{"formula": "CuP2O6 (copper metaphosphate)", "sg": "C2/c", "xc": "r²SCAN+U", "largest spin moment within a sphere [μB]": 0.77}
{"formula": "Ta3MoSeS7", "sg": "R3m", "xc": "r²SCAN+rVV10", "mean Bader charge (Ta) [e]": 1.85, "mean Bader charge (Mo) [e]": 1.21, "mean Bader charge (Se) [e]": -0.49, "mean Bader charge (S) [e]": -0.90}